hexagonal tantalum disilicide, Ta 4f7/2 XPS peak | HSE06 | core-electron binding energy (CEBE) measured from the Fermi level: 22.21 eV
MnRh4CuGa2 (P4/mmm), neutral Cu-on-Mn antisite, 32-atom cell, from the pure elements | PET-OMat-S (machine-learned potential) (remark: not the ground state) | defect formation enthalpy ΔHf: 0.64 eV
Cu₂WO₄ (P-1, no. 2), N atom occupying an O lattice site (NO), site 2i at 0.13 0.66 0.6 | r²SCAN with HSE06 band edges (remark: further charges may be stable) | unpaired-electron count n_unp at a net charge of 0: 1 | unpaired-electron count n_unp at a net charge of -1: 0.00
CaBi2Te4 (R-3m) | r²SCAN with spin–orbit coupling (remark: The undoped crystal's own electrons and holes change the coefficient by 10 μV/K or more up to 10¹⁸ per cm³ at 300 K, up to 10¹⁹ at 600 K and up to 10²⁰ at 900 K, and the second set's often at heavier doping and lower temperature too. Those values, of which some even have their sign reversed, hang on the gap, and on giving electrons and holes the same relaxation time. r2SCAN usually makes a gap too narrow. HSE06 gives these bands a gap of 0.16 eV) | conductivity-to-relaxation-time ratio (undoped, a direction, 300 K): 0.31 ×10¹⁸ per Ω m s | conductivity-to-relaxation-time ratio (undoped, a direction, 600 K): 1.4 ×10¹⁸ per Ω m s | conductivity-to-relaxation-time ratio (undoped, a direction, 900 K): 3.0 ×10¹⁸ per Ω m s | σc/τ (undoped, 300 K): 0.024 ×10¹⁸ per Ω m s | σc/τ (undoped, 600 K): 0.12 ×10¹⁸ per Ω m s | σc/τ (undoped, 900 K): 0.28 ×10¹⁸ per Ω m s
scheelite CaWO₄(001) covered by rock-salt HoN(100) | r²SCAN+rVV10 with HSE06 band edges (remark: 4f levels left out) | valence band offset of HoN with respect to CaWO₄: 4.68 eV | conduction band offset of HoN with respect to CaWO₄: -0.0685 eV
Ba₄LiAg₃P₄ (Imm2, no. 44) | SCAN0 (remark: doubtful: it includes the strain energy of another functional's geometry) | mixing energy relative to BaAgP and BaLiP in the P63/mmc structure: -0.998 meV atom⁻¹
P42/mnm TiO2(110) on Fm-3m NaI(110), fit 2 | r²SCAN+rVV10 | separation work: 0.667 J/m^2 | shortest film–substrate distance: 2.21 Å | dipole-induced potential shift at the interface: 0.484 eV
LaMnGe3 (Cmmm) | r2SCAN | density of states at the Fermi level: 0.41 per eV per atom